Simulation summary

TbRhIn (space group P-62m, no. 189)
functional: r2SCAN meta-GGA
mean interband ε2 from 800 to 2500 nm: 45

CoNi3Ge4 (space group Pm, no. 6)
functional: r2SCAN meta-GGA
mean interband ε2 from 800 to 2500 nm: 23

Ag2TeSe4 (space group Pbam)
functional: r²SCAN+rVV10
mean interband ε2 from 800 to 2500 nm: 25

Ti2Zn5Si (space group Pbam, no. 55)
functional: r2SCAN meta-GGA
mean interband ε2 from 800 to 2500 nm: 30

Hf2Rh2In (space group P4/mbm)
functional: r2SCAN meta-GGA
mean interband ε2 from 800 to 2500 nm: 41

MgZr3Rh2 (space group P4mm, no. 99)
functional: r2SCAN meta-GGA
mean interband ε2 from 800 to 2500 nm: 47

Pd4Zn3 (space group R-3, no. 148)
functional: r2SCAN meta-GGA
mean interband ε2 from 800 to 2500 nm: 37

Ca2MgRh2Sn3 (space group Cm, no. 8)
functional: r2SCAN meta-GGA
mean interband ε2 from 800 to 2500 nm: 31

NbBi2 (space group C2/m)
functional: r²SCAN+rVV10
mean interband ε2 from 800 to 2500 nm: 23

Hf4Ir7Si6 (space group Im-3m, no. 229)
functional: r2SCAN meta-GGA
mean interband ε2 from 800 to 2500 nm: 2.6

BaIr4Ge6 (space group Fmm2, no. 42)
functional: r2SCAN meta-GGA
mean interband ε2 from 800 to 2500 nm: 9.7

Hf8C5N3 (space group R-3m, no. 166)
functional: r2SCAN meta-GGA
mean interband ε2 from 800 to 2500 nm: 3.5

La2IrCu (space group P4/mmm)
functional: r2SCAN meta-GGA
mean interband ε2 from 800 to 2500 nm: 28

ScCd3 (space group P6_3/mmc, no. 194)
functional: r2SCAN meta-GGA
mean interband ε2 from 800 to 2500 nm: 45

Ba2CaGa2 (space group R-3m, no. 166)
functional: r2SCAN meta-GGA
mean interband ε2 from 800 to 2500 nm: 20

Ag3Au4Zn2 (space group C2/m)
functional: r2SCAN meta-GGA
mean interband ε2 from 800 to 2500 nm: 36

SnRuSe (space group P2_1/c, no. 14)
functional: r2SCAN meta-GGA
mean interband ε2 from 800 to 2500 nm: 21

Ho3CrB7 (space group Cmcm, no. 63)
functional: r2SCAN meta-GGA
mean interband ε2 from 800 to 2500 nm: 18

Cu3Ag (space group C2/m)
functional: r2SCAN meta-GGA
mean interband ε2 from 800 to 2500 nm: 5.3

RhIr2 (space group P4/mmm)
functional: r2SCAN meta-GGA
mean interband ε2 from 800 to 2500 nm: 58

Sc6GaAs2Se3 (space group C2/m, no. 12)
functional: r2SCAN meta-GGA
mean interband ε2 from 800 to 2500 nm: 14

ScTi3Sn2C2 (space group P3m1, no. 156)
functional: r2SCAN meta-GGA
mean interband ε2 from 800 to 2500 nm: 29

TaAg2Au8 (space group Immm, no. 71)
functional: r2SCAN meta-GGA
mean interband ε2 from 800 to 2500 nm: 41

La2PtSn3 (space group Pmm2)
functional: r2SCAN meta-GGA
mean interband ε2 from 800 to 2500 nm: 32

Y3MgN (space group R-3c, no. 167)
functional: r2SCAN meta-GGA
mean interband ε2 from 800 to 2500 nm: 20

Zr4GaC2As (space group P-6m2)
functional: r2SCAN meta-GGA
mean interband ε2 from 800 to 2500 nm: 19

ZrAuSn2 (space group P4/nmm)
functional: r2SCAN meta-GGA
mean interband ε2 from 800 to 2500 nm: 39

MgIrGa (space group I4mm, no. 107)
functional: r2SCAN meta-GGA
mean interband ε2 from 800 to 2500 nm: 14

Ti4Mo2Si5 (space group Ibam, no. 72)
functional: r2SCAN meta-GGA
mean interband ε2 from 800 to 2500 nm: 35

Sc3Ag2Zn (space group P4/mmm)
functional: r2SCAN meta-GGA
mean interband ε2 from 800 to 2500 nm: 22

ZrTaMn2 (space group P4/mmm)
functional: r2SCAN meta-GGA
mean interband ε2 from 800 to 2500 nm: 18

Pd6PtAg5 (space group Immm, no. 71)
functional: r2SCAN meta-GGA
mean interband ε2 from 800 to 2500 nm: 41